Calculated properties

trigonal Co2Ni2Cu4Al7 (space group P3m1) by DFT-PBE => unit cell volume (Z = 1) 213.2 Å³
ZrCo6Ge3Si3 (space group P-6m2) by PET-OMat-S (machine-learned potential) => unit cell volume 165.0 Å³, number of formula units Z 1
tetragonal Ta2Ru4NiIr (space group P4/mmm) by DFT-r2SCAN => unit cell volume 113.8 Å³, number of formula units Z 1, volume per atom 14.22 Å³
TiIrSi2 (space group P21/m) by PET-OMAD-S (machine-learned potential) => unit cell volume (8 atoms) 111.4 Å³
trigonal Rb2HfI6 (space group P-3) by rev-vdW-DF2 => unit cell volume 372.3 Å³, number of formula units Z 1
orthorhombic ScGa3Al2P6 (space group C222) by DFT-r2SCAN => unit cell volume 511.5 Å³, number of formula units Z 2
rhombohedral CoMn2TiO6 (space group R3) by r2SCAN+U => unit cell volume (hexagonal axes, Z = 3) 309.6 Å³
tetragonal Ti2Si5 (space group P4/mbm) by DFT-r2SCAN => unit cell volume (Z = 2) 204.3 Å³
cubic TiRuIrGa (space group F-43m) by DFT-r2SCAN => unit cell volume 224.0 Å³, number of atoms in the cell 16, volume per atom 14.00 Å³
rhombohedral PtNi3S6 (space group R3) by r2SCAN+rVV10 => unit cell volume (hexagonal axes) 459.9 Å³, number of formula units Z 3
AlTaGe (space group P4/nmm) by DFT-PBEsol => unit cell volume 103.6 Å³, number of atoms in the cell 6
BaAu4In6 (space group P-6m2) by DFT-r2SCAN => unit cell volume 258.6 Å³, number of atoms in the cell 11
Cu2FeSnSe4 (space group I-42m) by DFT-r2SCAN => unit cell volume 367.8 Å³, number of atoms in the cell 16
NbMo6S8 (space group P1) by DFT-r2SCAN => unit cell volume 281.7 Å³, number of atoms in the cell 15
monoclinic Fe4Pt4Pd2MnNi5 (space group P2/m) by DFT-PBEsol => unit cell volume (16 atoms) 203.5 Å³
triclinic SrMoW5S8 (space group P1) by DFT-PBEsol => unit cell volume (15 atoms) 275.6 Å³
hexagonal actinium mononitride (space group P63mc) by DFT-PBEsol => unit cell volume (4 atoms) 96.96 Å³
tetragonal CaSnCuO3 (space group P4mm) by rev-vdW-DF2 => unit cell volume 179.3 Å³, number of formula units Z 2
AlMnSb2O8 (space group Cmmm) by PET-OMat-S (machine-learned potential) => unit cell volume 268.6 Å³, number of formula units Z 2
monoclinic SnGeS3 (space group P21/c) by DFT-PBEsol => unit cell volume 477.0 Å³, number of formula units Z 4
cubic lead monotelluride (space group Pm-3m) by DFT-r2SCAN => unit cell volume (Z = 1) 63.41 Å³
tetragonal TbBi2O4I (space group P4/mmm) by r2SCAN+rVV10 => unit cell volume (8 atoms) 146.4 Å³
NpO2Cl2 (space group Pnma) by r2SCAN+U => unit cell volume (Z = 4) 429.4 Å³, volume per atom 21.47 Å³
B1 lanthanum monotelluride by PET-OMat-S (machine-learned potential) => unit cell volume (Z = 4) 272.5 Å³
monoclinic La2YScO8 (space group Cm) by DFT-r2SCAN => unit cell volume (Z = 2) 326.2 Å³
GeSi4C4Sn (space group I-4) by DFT-HSE06 => unit cell volume 260.4 Å³, number of formula units Z 2, volume per atom 13.02 Å³
Ag16Cd7MoSi8O32 (space group P1) by DFT-r2SCAN => unit cell volume 860.8 Å³, number of formula units Z 1
rhombohedral Ba3NdCoO6 (space group R-3c) by PBE+U => unit cell volume (hexagonal axes) 1081 Å³, number of formula units Z 6
trigonal RuCoNiSi6 (space group P3m1) by DFT (LDA) => unit cell volume 118.0 Å³, number of atoms in the cell 9, volume per atom 13.11 Å³
B2 ScZn (space group Pm-3m) by DFT-HSE06 => unit cell volume (Z = 1) 37.75 Å³, volume per atom 18.87 Å³
tetragonal MoZn3 (space group P4/mmm) by vdW-DF3-opt2 => unit cell volume 56.83 Å³, number of formula units Z 1
LiYOS (space group P4/nmm) by PET-MAD-S 1.6+D3(BJ) (machine-learned potential) => unit cell volume (Z = 2) 123.3 Å³